Calculated properties

La2O4 (space group C2/m, #12) by r2SCAN -> energy gain upon hole self-trapping 0.97 eV, self-trapped hole level depth 2.12 eV, O-site self-trapped hole (STH) level above the valence band edge 2.12 eV